Within r²SCAN, LuCuSb2 (P4/nmm) is found to have a total spin moment per formula unit of 0.00 μB. tetragonal Cs2EuMgSb2 (P-4m2) was studied in r²SCAN+rVV10, where its net magnetic moment equals 0.00 μB per formula unit. EuGdAgTe3 (P21/m) was studied in r²SCAN+rVV10, where its total spin moment equals 14.00 μB per formula unit. Within GGA-PBE, CuMn2ScSe4 (P42/nmc) is found to have a total spin moment of 0.00 μB per formula unit. orthorhombic Li5CuO3 (Imm2) was studied in r²SCAN+U, where its net magnetic moment equals 0.00 μB per formula unit. orthorhombic CdAlPS (Pmm2) was studied in r²SCANh, where its magnetic moment per formula unit equals 0.00 μB. monoclinic CrNp2Cl8 (C2/m) was studied in r²SCAN+U+rVV10, where its magnetic moment equals 4.00 μB per formula unit. Li4Cu3Mn(PO4)4 (Pm) was studied in r²SCAN+U, where its magnetic moment equals 2.00 μB/formula unit. tetragonal VFe6Ir (P4/mmm) was studied in GGA-PBEsol (remark: doubtful; another spin order may be lower), where its magnetic moment equals 12.99 μB/formula unit. Within r²SCAN+rVV10, orthorhombic technetium(III) iodide (Pmmn) is found to have a magnetic moment per formula unit of 0.00 μB. Within r²SCAN+rVV10, B2 strontium monoxide is found to have a net moment of 0.00 μB/formula unit. tetragonal YbFeIn5 (P4/mmm) was studied in SCAN+rVV10 (remark: not the ground state; 4f moments left out), where its total magnetic moment per formula unit equals 1.97 μB.